Computed values

| crystal | space group | system | method | remark | result |
|---|---|---|---|---|---|
| Th2N2ClF | R3m, rhombohedral | - | r2SCAN | - | average high-frequency dielectric constant 4.789; polarization-averaged long-wavelength refractive index 2.188; optical birefringence (extraordinary minus ordinary) -0.229 |
| MnSc2PuO8 | Cmmm, orthorhombic | - | r²SCAN shifted to the HSE06 gap | - | refractive index along the a axis at 589 nm 2.65; refractive index n_b at 589 nm 2.48; index of refraction along c at a wavelength of 589 nm 3.16 |
| hexagonal GST-147 | - | neutral Sb vacancy defect (v_Sb), 2d (1/3, 2/3, z) with z = 0.15, Sb-rich chemical potentials | r²SCAN+rVV10 | - | defect formation energy without geometry optimisation 1.05 eV |
| AlSb | F-43m | N on Sb's site | HSE06 | - | zero-phonon transition energy for hole capture by the q = -1 defect 1.37 eV; Franck-Condon shift d_FC for capture of a hole by a center of charge -1 0.07 eV; peak emission energy E_em for hole capture at charge -1 (if radiative) 1.30 eV; luminescence band width at 300 K for capture of a hole by the defect with charge -1 0.15 eV |
| Bi3ScS6 | R-3, rhombohedral | - | r²SCAN+rVV10 | - | B/G 3.48; longitudinal wave speed c_L 3.74 km/s; shear wave velocity 1.71 km/s; average acoustic velocity 1.92 km/s; θ_Debye 193 K; amorphous limit of the lattice thermal conductivity 0.45 W m-1 K-1 |
| Zr6AgAl | I4/mmm, tetragonal | - | r2SCAN | - | shortest Zr–Ag bond length 3.01 Å; shortest Zr–Al bond length 3.01 Å; shortest Zr–Zr distance 3.18 Å |
| Ba2Mg2As2Se | R-3m, rhombohedral | neutral Se vacancy defect (v_Se) | r2SCAN | - | total magnetic moment change ΔM upon vacancy formation 0.92 Bohr magnetons |
| CdMnS2 | Pmm2 | - | r2SCAN | not the ground state; without LO-TO splitting | highest Γ-point phonon frequency 314 cm-1 |